Calculated properties

According to r2SCAN meta-GGA, Al7C3N3 (P63mc) has a width of hyperbolic range of 0.62 eV and a mean interband ε2 from 800 to 2500 nm of 0.73.